orthorhombic OsAlO4 (space group Cmmm)
functional: r2SCAN meta-GGA
net moment per formula unit: 0.00 μB

tetragonal Be2Co (space group I4/mmm)
functional: DFT (PBE)
net moment per formula unit: 0.00 μB

tetragonal H4Pb2CuO4Br2 (space group P4mm)
functional: SCAN
remark: another spin order may be lower
magnetic moment: 1.00 μB/formula unit

K2Mo2O5(C2O4)2·2H2O (space group P21/c)
functional: r2SCAN+U+rVV10
magnetic moment: 0.00 μB/formula unit